We ran PBEsol on orthorhombic Zn3MgSe2Te2 (Cmm2) and found that its volume of the conventional unit cell is 418.7 Å³ and its number of formula units Z is 2.
When Rb3Fe2S4 (Pnma) is calculated with r²SCAN+rVV10, the volume of the conventional unit cell (36 atoms) is 963.4 Å³.
We ran r²SCAN+rVV10 on HgRe2O8 (P-3) and found that its volume of the conventional unit cell is 190.1 Å³ and its number of atoms in the cell is 11.
We ran MACE-MPA-0 (machine-learned potential) on orthorhombic Co5Cu (Cmmm) and found that its volume of the conventional unit cell is 133.2 Å³, its number of atoms in the cell is 12 and its volume per atom is 11.10 Å³.
We ran MS0 on tetragonal PdCoNb4Ti6 (I4/mmm) and found that its volume of the conventional unit cell (Z = 2) is 389.4 Å³.
When tetragonal AlRh2YGe (P4/nmm) is calculated with r2SCAN, the volume of the conventional unit cell (Z = 2) is 175.1 Å³ and the volume per atom is 17.51 Å³.
When trigonal NiPdCs2H6 (P-3m1) is calculated with MACE-MPA-0 (machine-learned potential), the volume of the conventional unit cell is 162.4 Å³ and the number of atoms in the cell is 10.
When orthorhombic perovskite ScNdO3 is calculated with revPBE+D3, the volume of the conventional unit cell (20 atoms) is 259.2 Å³ and the volume per atom is 12.96 Å³.